Computed values

| Formula | Symmetry | Theory | Remark | Result |
|---|---|---|---|---|
| AuAg7InSb | Pm | vdW-DF-C09 | doubtful | unit cell volume 188.3 Å³; number of formula units Z 1 |
| hexagonal Cu4LaMg2Sm | P-6m2 | PBEsol | - | cell volume V 156.2 Å³; number of formula units Z 1; volume per atom 19.53 Å³ |
| CsAgZn12Al2 | P-62m | r2SCAN+rVV10 | - | volume of the conventional unit cell (Z = 1) 291.5 Å³ |
| rhombohedral CoGa3Na3O8 | R-3m | r2SCAN+U | - | volume of the unit cell (hexagonal axes) 479.2 Å³; number of formula units Z 3 |
| monoclinic Co6Ge | C2/m | r²SCAN | - | unit cell volume 157.8 Å³; number of atoms in the cell 14 |
| tetragonal PdSc2Zr | P4/mmm | LDA | - | volume of the conventional unit cell 76.83 Å³; number of atoms in the cell 4 |
| cubic GaO6Sr2Ti | Fm-3m | r²SCAN | - | unit cell volume 476.8 Å³; number of formula units Z 4 |
| cubic Fe2GaMn | Fm-3m | r2SCAN0 | - | unit cell volume 227.4 Å³; number of atoms in the cell 16; volume per atom 14.21 Å³ |
| Pt3PdGeSi3 | Pm | r²SCAN | - | unit cell volume 122.9 Å³; number of atoms in the cell 8 |
| trigonal C8PbSi7 | P3m1 | PET-MAD-S 1.6 (machine-learned potential) | - | unit-cell volume 180.6 Å³; number of formula units Z 1 |
| tetragonal As2Ru2Sr | I4/mmm | PET-OMat-S (machine-learned potential) | - | unit cell volume 202.1 Å³; number of formula units Z 2; volume per atom 20.21 Å³ |
| monoclinic SeSnTe4Zn4 | Cm | PBEsol | - | unit cell volume (20 atoms) 520.9 Å³; volume per atom 26.05 Å³ |
| Cs3RbAuBr3 | Amm2 | r²SCAN | - | unit cell volume 753.6 Å³; number of atoms in the cell 16 |
| rhombohedral As2K4Zn | R-3m | LDA | - | unit-cell volume (hexagonal axes) 699.6 Å³; number of formula units Z 3 |
| monoclinic ordered Na0.2Li0.8F | C2/m | r²SCAN | - | unit cell volume (20 atoms) 177.2 Å³ |
| cubic KPbSc | F-43m | r²SCAN | - | volume of the conventional unit cell (Z = 4) 426.5 Å³ |
| α-Br3CsPb | - | PBEsol | - | cell volume (5 atoms) 202.0 Å³ |
| monoclinic PdS4Sn | P2/m | r2SCAN+D3(BJ) | - | unit cell volume (6 atoms) 123.1 Å³ |
| cubic RuSi2 | Fm-3m | LDA | - | unit cell volume (12 atoms) 176.2 Å³; volume per atom 14.68 Å³ |
| monoclinic Al2O5V | C2/c | r2SCANh | - | conventional cell volume (Z = 4) 291.2 Å³ |
| trigonal Ga16MoO48Si15 | P312 | r²SCAN | - | volume of the conventional unit cell (Z = 1) 928.0 Å³ |
| Zr4SeS | C2/m | PBEsol | - | unit-cell volume 490.9 Å³; number of atoms in the cell 24; volume per atom 20.45 Å³ |
| orthorhombic Ag5Si | Amm2 | PET-OMat-S (machine-learned potential) | - | unit cell volume (Z = 2) 206.7 Å³; volume per atom 17.22 Å³ |
| hexagonal CuLiSe | P6_3/mmc | LDA | - | volume of the unit cell 94.16 Å³; number of formula units Z 2 |